hexagonal SrIn$_2$As$_2$ in P6$_3$/mmc / DFT (PBE) / unit-cell volume (Z = 2) 294.4 Å³
trigonal NbMoSe$_2$Te$_2$ in P3m1 / PBE+D3(BJ) / volume of the unit cell (Z = 1) 134.8 Å³
cubic Rb$_2$NaCdF$_6$ in Fm$\bar{3}$m / r2SCAN meta-GGA / unit cell volume (40 atoms) 658.2 Å³ / volume per atom 16.46 Å³
tetragonal Ti$_2$Cu$_2$Sn in P4/mbm / r2SCAN meta-GGA / conventional cell volume 155.6 Å³ / number of formula units Z 2
Ba15Ti16N32 in P4mm / r2SCAN meta-GGA / volume of the conventional unit cell (63 atoms) 1017 Å³
hexagonal Th$_2$FeNiI in P$\bar{6}$m2 / r2SCAN meta-GGA / volume of the conventional unit cell 128.0 Å³ / number of atoms in the cell 5
trigonal SrRuNiO$_6$ in P312 / DFT (PBEsol) / unit-cell volume (Z = 1) 115.1 Å³
tetragonal PtCu$_4$ in I4/m / DFT (PBEsol) / volume of the unit cell (10 atoms) 121.6 Å³ / volume per atom 12.16 Å³
Hf5Ti2N8 in Cmmm / r2SCAN meta-GGA / cell volume V 351.3 Å³ / number of formula units Z 2
tetragonal LaRhGe$_3$ in I4mm / PET-OMat-S (machine-learned potential) / conventional cell volume (Z = 2) 202.7 Å³ / volume per atom 20.27 Å³
orthorhombic IrCuAl in Imma / r2SCAN meta-GGA / conventional cell volume 154.7 Å³ / number of atoms in the cell 12
orthorhombic LaVO$_3$ in Imma / PET-OMat-S (machine-learned potential) / volume of the unit cell 251.5 Å³ / number of atoms in the cell 20
SnGeSi2O8 in C2 / DFT (PBEsol) / unit cell volume 368.4 Å³ / number of formula units Z 2
half-Heusler MgCuSb in F-43m / r2SCAN meta-GGA / unit cell volume 236.6 Å³ / number of atoms in the cell 12
La2BiAs in R-3m / PET-OMAD-S (machine-learned potential) / conventional cell volume (hexagonal axes) 387.3 Å³ / number of atoms in the cell 12
orthorhombic Ag$_2$TaSbO$_6$ in Pmn2$_1$ / r2SCAN+rVV10 / unit-cell volume (40 atoms) 546.0 Å³